Computed values

r2SCAN meta-GGA predicts that LaO6SrTi2 (space group I-42m) has a mass per unit volume of 5.77 g/cm³, an energy above the lowest-energy combination of other phases of 0 meV atom⁻¹, a cohesive energy of 6.73 eV atom⁻¹ and a total DOS at the Fermi energy of 0.29 per eV per atom.